First-principles data

Crystal & Symmetry & Functional & Lowest zone-center optical phonon frequency (negative if imaginary) [cm⁻¹] \\
\hline
Ti3CoBi & P21/m & PET-OMat-S (machine-learned potential) & 64.78 \\
InGaNAs & R3m & MACE-MPA-0 (machine-learned potential) & 35.56 \\
hexagonal Ta4InC2P & P-6m2, no. 187 & HSEsol & 78.32 \\
TeCl3 & Cm & HSE06+D3 & 26.17 \\